DFT results

When LuGa<sub>3</sub>O<sub>6</sub> (Cm, monoclinic) is calculated with PBE, the conventional cell volume is 252.7 Å³ and the number of formula units Z is 2. When Ag<sub>2</sub>GeS<sub>3</sub> (Cc, monoclinic) is calculated with r²SCAN, the conventional cell volume (Z = 4) is 533.5 Å³.